Simulation summary

DFT-PBEsol gives ZrGe2S2O4 in P1, No. 1 a volume of the unit cell of 155.3 Å³ and a number of formula units Z of 1.
r²SCAN+rVV10 gives Na2SrZnBi2 in Pmc2_1, No. 26 a volume of the unit cell (Z = 2) of 349.6 Å³.
DFT-PBE gives Pt2ZnAl2Si in P-4m2, No. 115 a volume of the unit cell of 102.8 Å³ and a number of formula units Z of 1.
PBE0 gives MgCN2 (magnesium cyanamide) in R-3m, No. 166 a volume of the unit cell (hexagonal axes) of 130.9 Å³ and a number of formula units Z of 3.
GFN1-xTB (tight binding) predicts that ordered Sc0.2Ga0.8N in I4/m, No. 87 has a volume of the unit cell (20 atoms) of 202.8 Å³.
r²SCAN+rVV10 gives C15H14N2O in P21 a volume of the unit cell (Z = 2) of 584.3 Å³.
rMS-RPBEl predicts that Cr3Pt in Pm-3m, No. 221 has a volume of the unit cell of 49.24 Å³ and a number of formula units Z of 1.
DFT (LDA) predicts that SnHgSTe in Pmm2 has a volume of the unit cell (4 atoms) of 105.7 Å³.
DFT-PBEsol gives ordered Hf0.25Zr0.75S2 in Pm, No. 6 a volume of the unit cell of 235.4 Å³ and a number of atoms in the cell of 12.
r²SCAN+rVV10 predicts that Tl2YAuTe3 in P21/m has a volume of the unit cell of 438.1 Å³ and a number of atoms in the cell of 14.
r²SCAN+rVV10 predicts that Rb2BeSe2 in Ibam, No. 72 has a volume of the unit cell of 576.6 Å³, a number of formula units Z of 4 and a volume per atom of 28.83 Å³.
DFT-PBEsol gives MnFe2Al4 in R-3m, No. 166 (remark: doubtful) a volume of the unit cell (hexagonal axes) of 276.5 Å³ and a number of atoms in the cell of 21.